First-principles data

Formula  Space group  Method  Result
SrMnSiO5  P-1, triclinic  r2SCAN meta-GGA  unit cell volume (16 atoms) 181.3 Å³; volume per atom 11.33 Å³
Cd4ZnSe5  R3m, rhombohedral  PET-OMat-S (machine-learned potential)  unit cell volume (hexagonal axes) 858.8 Å³; number of formula units Z 3; volume per atom 28.63 Å³
ZnS  P42/mnm  HSEsol  unit cell volume (8 atoms) 162.2 Å³
ZrIrP  P-62m, hexagonal  DFT-LDA  unit cell volume 133.9 Å³; number of formula units Z 3
AlSiSe  R-3m, rhombohedral  r²SCAN+rVV10  unit cell volume (hexagonal axes, 18 atoms) 421.4 Å³
AlB2-type uranium diboride  -  MS2  unit cell volume (Z = 1) 31.95 Å³; volume per atom 10.65 Å³
NbPtGe  Pnma, orthorhombic  r2SCAN meta-GGA  unit cell volume (12 atoms) 192.4 Å³
Hf2Zr2N3  R3m  GGA-PBEsol  unit cell volume (hexagonal axes) 277.6 Å³; number of formula units Z 3
WSiC2  P3m1, trigonal  PET-OMat-S (machine-learned potential)  unit cell volume 46.94 Å³; number of atoms in the cell 4
Al2GaSe3  C2/m, monoclinic  r²SCAN+D3(BJ)  unit cell volume 599.7 Å³; number of atoms in the cell 24
Fe2PdNi5  Pbam, orthorhombic  EAM (force field)  unit cell volume (Z = 2) 186.7 Å³
ScZrGe2  Amm2, orthorhombic  r²SCAN+rVV10  unit cell volume 149.9 Å³; number of atoms in the cell 8
In4PN3  P-43m  GFN1-xTB (tight binding)  unit cell volume (Z = 1) 157.1 Å³
Mn4Al5Sn  P4/nmm, tetragonal  r2SCAN meta-GGA  unit cell volume (Z = 2) 316.4 Å³
Fe4CoPt3  P4/mmm, tetragonal  r2SCAN meta-GGA  unit cell volume 106.4 Å³; number of formula units Z 1; volume per atom 13.30 Å³
InGaN2  P3m1  GGA-PBEsol  unit cell volume 53.41 Å³; number of formula units Z 1